Li2SnS3 (Imm2)
functional: PET-MAD-S 1.6 (machine-learned potential)
bulk modulus: 34 GPa

Sc6CoRh2 (Fmmm)
functional: DFT-r2SCAN
bulk modulus: 73 GPa

C12H8Cl2CoN4S2 (P-1)
functional: r2SCAN+rVV10
bulk modulus: 14 GPa

Mg3VO4 (P2/c)
functional: r2SCAN+U
bulk modulus: 171 GPa

ordered Sr0.5Ca0.5AlSiN3 (P1)
functional: DFT-r2SCAN
bulk modulus: 175 GPa

Sr4InGe3 (Pmm2)
functional: DFT-r2SCAN
bulk modulus: 39 GPa

IrCu4Zn5 (P4/mmm)
functional: DFT-r2SCAN
bulk modulus: 149 GPa

Ti3C2S (P63/mmc)
functional: DFT-r2SCAN
bulk modulus: 208 GPa